Calculated properties

Within r2SCAN meta-GGA, HfTiMnFe [F-43m] is found to have a magnitude of ms(Hf) with SOC of 0.40 μB, a magnitude of ms(Ti) with SOC of 1.13 μB, a magnitude of ms(Mn) with SOC of 3.11 μB, a magnitude of ms(Fe) with SOC of 2.26 μB and a net μ_spin (SOC) of 2.89 μB per formula unit.
a Be₂Ge₂SbAs₃(101) slab [C2] was studied in r2SCAN meta-GGA, where its surface energy γ equals 0.88 J/m2.
Within r2SCAN meta-GGA, fergusonite-type NdTaO₄ (evaluated at temperature T = 600 K) is found to have a median free path of the heat carriers of 6.0 nm, a median velocity of the phonons responsible for heat conduction of 2.6 km/s and a median τph (heat carriers) of 2.4 ps.
Within r2SCAN meta-GGA, CaO [P6₃/mmc] (evaluated at temperature T = 600 K) is found to have a 50% quantile of the κL-weighted phonon frequency distribution for a 100 nm grain size of 167 cm^-1 and a 90% quantile of the κL-weighted phonon frequency distribution for a 100 nm grain size of 277 cm^-1.
Within r2SCAN meta-GGA, La₂Cr₃O₁₂ [Fddd] is found to have a stiffness matrix element C44 of 37.4 GPa, a stiffness matrix element C55 of 14.7 GPa and a stiffness matrix element C66 of 22.0 GPa.
Within r2SCAN shifted to the HSE06 gap, BaThN₂ [P6₃/mmc] is found to have a refractive index extrapolated to infinite wavelength of 2.69, an ε_inf of 7.21, a n at 589 nm of 3.01, a Δn (long-wavelength limit) of 0.011, a 589 nm birefringence of 0.356 and a direct absorption onset at α = 1 μm⁻¹ of 1.54 eV.
Within DFT-LDA, Mg₂BiN [R-3m] (remark: without LO-TO splitting) is found to have a highest-frequency Γ mode without LO–TO splitting of 466 cm^-1.
monoclinic B₂S₃ [P2₁/c] (structure relaxed with r2SCAN+rVV10) was studied in diffusion Monte Carlo, where its energy required to separate the solid into free neutral atoms equals 4.66 eV per atom. In the lab, B2S3 (phase not stated) shows a cohesive energy of 4.4 eV per atom (heats of formation).
TiNbC [P3m1] was studied in r2SCAN meta-GGA, where its net spin moment equals 0.23 μB per atom.
Pr on Ga's site in Pr4Ga2O9 [P21/c] (site 4e at 0.15 0.19 0.62) was studied in HSE06 hybrid DFT (remark: 4f levels left out), where its (0/2-) charge transition level above the VBM equals 4.67 eV and its (0/2-) charge transition level below the CBM equals 0.48 eV.
Holes in CH3NH3AsO2·H2O [P21] was studied in HSE06+SOC, where its Seebeck coefficient S at T = 300 K and doping concentration 1e+18 cm⁻³ equals 588 uV/K, its Seebeck coefficient S at T = 300 K and doping concentration 1e+19 cm⁻³ equals 390 uV/K, its Seebeck coefficient S at T = 300 K and doping concentration 1e+20 cm⁻³ equals 192 uV/K and its Seebeck coefficient S at T = 300 K and doping concentration 1e+21 cm⁻³ equals 34 uV/K.
Within r2SCAN+rVV10, NdS₂(100) [P2₁/c] with an Au(100) [Fm-3m] overlayer is found to have a shortest distance across the interface of 2.49 Å and an interface dipole of 0.276 eV.
Within r2SCAN meta-GGA, CaZrRh2 [P4/mmm] is found to have a Zr quadrupolar coupling constant CQ (absolute value) of 5.56 MHz, a highest ν_NQR(Zr) of 1.67 MHz, an electric field gradient Vzz at Rh of -0.88 ×10²¹ V/m² and a ηQ(Rh) of 0.00.
Within r2SCAN+rVV10, Rb2Y2TeSe3 [P3m1] is found to have an energy above the convex hull of 13 meV per atom, an atomisation energy per atom of 4.55 eV per atom, a theoretical density of 4.67 g/cm³ and an E_form (SOC) of -1.931 eV per atom.
A neutral Nb vacancy defect in Sr₅Nb₄O₁₅ [P-3c1] (Wyckoff position 4c at (0, 0, 0.09), Nb-rich limit) was studied in r2SCAN meta-GGA, where its E_f (unrelaxed) equals 18.85 eV and its total magnetic moment change ΔM equals 1 μB.
An isolated sheet of TiTe₂ [R-3m] (1L) was studied in rVV10, where its cleavage energy Ecl equals 0.41 J/m2.
Within r2SCAN+SOC, electrons as charge carriers in RbLiCrO₄ [P31c] (remark: The electrons are so heavy that they may hop rather than move in bands, which the calculation assumes) is found to have a peak τ-scaled power factor σS²/τ at 300 K of 11 ×10¹⁰ W/(m K² s), a peak τ-scaled power factor σS²/τ at 600 K of 10 ×10¹⁰ W/(m K² s) and a peak τ-scaled power factor σS²/τ at 900 K of 8.4 ×10¹⁰ W/(m K² s).
Within HSE06 hybrid DFT, ZnIn₃AsTe₄ [P1] is found to have a computed minimum vertical gap between the valence and conduction bands of 1.47 eV, a computed band gap including spin-orbit coupling of 1.19 eV and a computed lowest direct bandgap including spin-orbit interaction of 1.19 eV.
Within DFT (PBEsol), TiNbC₂ [R3m] is found to have a formation energy from the elements of -0.58 eV per atom.
Within r2SCAN meta-GGA, SmRuGe [I4/mmm] (elements: metals) is found to have a lowest antisite pair formation energy of 3.24 eV.
Within r2SCAN meta-GGA, Ti₂Cu₂Be₁₅ [R-3m] is found to have a theoretical density of 3.41 g/cm³, an energy relative to competing phases of 9 meV per atom, an atomisation energy per atom of 4.11 eV per atom and a DOS at EF of 0.25 per eV per atom.
A Cd dopant on a Ge site (site 2 of 3) in CaGeO₃ wollastonite [P-1] (site fraction 1/6) was studied in r2SCAN+rVV10 (remark: doubtful: it includes the strain energy of another functional's geometry), where its ΔE_sub equals 6.63 eV.
Within r2SCAN+rVV10, Ag₂RuCl₆ [P-1] is found to have a critical temperature for antiferromagnetic order of 39 K, a mean-field transition temperature TMF of 61 K, a Curie–Weiss temperature of -45 K, a magnon bandwidth W of 19 meV, a highest magnon speed of 12 km/s and a min. magnon speed of 5.0 km/s.
Valence-band holes in Pr₂NCl₃ [Ibam] was studied in r2SCAN+SOC, where its peak τ-scaled power factor σS²/τ at 300 K equals 17 ×10¹⁰ W/(m K² s), its peak τ-scaled power factor σS²/τ at 600 K equals 22 ×10¹⁰ W/(m K² s) and its peak τ-scaled power factor σS²/τ at 900 K equals 22 ×10¹⁰ W/(m K² s).
A Ti vacancy defect in Lu₂Ti₄O₁₁ [C2/c] (at (0.03, 0.48, 0.4), Wyckoff 8f, defect E_form minimized over allowed chemical potentials) was studied in r2SCAN with HSE06 band edges, where its energy of formation for net charge -4 with the electron chemical potential at the VBM equals 13.85 eV.
CuHg₂AlS₄ [I-4] was studied in r2SCAN+SOC (remark: The undoped crystal's own electrons and holes change the coefficient by 10 μV/K or more up to 10¹⁹ per cm³ at 600 K and up to 10²⁰ at 900 K, and the second set's often at heavier doping and lower temperature too. Those values, of which some even have their sign reversed, hang on the gap, and on giving electrons and holes the same relaxation time. r2SCAN usually makes a gap too narrow. HSE06 gives these bands a gap of 1.33 eV), where its intrinsic conductivity per unit relaxation time (σ/τ) at T = 300 K equals 0.00018 ×10¹⁸ per Ω m s, its intrinsic conductivity per unit relaxation time (σ/τ) at T = 600 K equals 0.061 ×10¹⁸ per Ω m s and its intrinsic conductivity per unit relaxation time (σ/τ) at T = 900 K equals 0.52 ×10¹⁸ per Ω m s.
Valence-band holes in half-Heusler TaRuSb was studied in r2SCAN+SOC (remark: The undoped crystal's own electrons and holes change the coefficient by 10 μV/K or more up to 10¹⁹ per cm³ at 900 K, and the second set's often at heavier doping and lower temperature too. Those values hang on the gap, and on giving electrons and holes the same relaxation time. HSE06 gives these bands a gap of 1.27 eV), where its peak τ-scaled power factor σS²/τ at 300 K equals 23 ×10¹⁰ W/(m K² s), its peak τ-scaled power factor σS²/τ at 600 K equals 71 ×10¹⁰ W/(m K² s) and its peak τ-scaled power factor σS²/τ at 900 K equals 120 ×10¹⁰ W/(m K² s).
Within r2SCAN meta-GGA, ordered Sc₀.₅Al₀.₅N [Pmc2₁] is found to have a temperature derivative of the energy gap at 300 K of -0.40 meV/K, an energy gap shift due to zero-point motion of -330 meV, a total bandgap shift (zero-point + thermal) at 300 K of -399 meV, a change in band gap from 0 to 300 K of -69 meV and an average high-frequency dielectric constant ε∞ of 5.40.
Mn(O₂)₂ [P2/m] was studied in r2SCAN meta-GGA, where its stiffness matrix element C11 equals 217 GPa, its stiffness matrix element C12 equals 56.7 GPa, its stiffness matrix element C13 equals -11.1 GPa, its stiffness matrix element C22 equals 143 GPa, its stiffness matrix element C23 equals -1.6 GPa and its stiffness matrix element C33 equals 200 GPa.
YCuP₂ [P4/nmm] was studied in r2SCAN meta-GGA, where its partial DOS of Y 4d states at EF per eV and Y atom equals 0.15, its partial DOS of Cu 3d states at EF per eV and Cu atom equals 0.11 and its partial DOS of P 3p states at EF per eV and P atom equals 0.26.
Within r2SCAN meta-GGA, RbTaB₂O₆ [Pmn2₁] is found to have a mean Bader basin volume V_Bader of Rb of 27.2 Å³, a mean Bader basin volume V_Bader of Ta of 9.0 Å³, a mean Bader basin volume V_Bader of B of 1.7 Å³ and a mean Bader basin volume V_Bader of O of 16.7 Å³.
Within r2SCAN+rVV10, Si(110) [Fd-3m] with a B₆As(10-11) [R-3m] overlayer is found to have a work per unit area to separate the interface into two free surfaces of 4.13 J/m2, a shortest distance across the interface of 1.99 Å and an interface dipole of 0.776 eV.